DFT results

CAM-B3LYP predicts that tetragonal Rb<sub>2</sub>TeO<sub>2</sub>F<sub>4</sub> (space group I4/m) has an atomic volume of 19.8 Å³/atom.
DFT (r2SCAN) predicts that Pb2PtO6 (space group Pnnm) has an a-axis hole effective mass of 2.6 mₑ, a hole mass along the b-axis of 2.8 mₑ and a hole effective mass along c of 4.3 mₑ.
DFT (r2SCAN) gives monoclinic PtAu<sub>2</sub> (space group C2/m) (+2.4% strain along the [100] axis, no transverse cell relaxation) a minimum optical phonon frequency ω<sub>min</sub> at the Γ point (imaginary modes negative) of 65.74 1/cm.
r2SCAN+D3(BJ)-ATM gives triclinic C<sub>6</sub>H<sub>2</sub>B<sub>2</sub>F<sub>2</sub>Se<sub>4</sub> (space group P-1) an E<sub>form</sub> of -0.43 eV atom⁻¹.
r2SCAN+rVV10 gives orthorhombic La<sub>4</sub>Ni<sub>3</sub>O<sub>10</sub> (space group Cmce) an E<sub>coh</sub> of 6.30 eV atom⁻¹.
DFT (r2SCAN) predicts that orthorhombic ordered Cs<sub>0.5</sub>K<sub>0.5</sub>Au (space group Amm2) has a hole effective mass along c of 0.28 mₑ, a hole mass along the b-axis of 0.52 mₑ and an a-axis hole effective mass of 0.56 mₑ.
rev-vdW-DF2 predicts that hexagonal WSi<sub>4</sub>As<sub>2</sub>P<sub>4</sub> (space group P-6m2) has an E<sub>form</sub> of -0.16 eV atom⁻¹.
r2SCAN with HSE06 band edges predicts that Al<sub>Mg</sub> in rhombohedral ordered MgSe<sub>0.5</sub>S<sub>0.5</sub> (space group R-3m) has an emission bandwidth at 300 K for hole capture by a center of charge 0 of 0.44 eV.